Computed values

CdC6O4N2H2 in P21/c; HSE06; computed band gap: 4.2 eV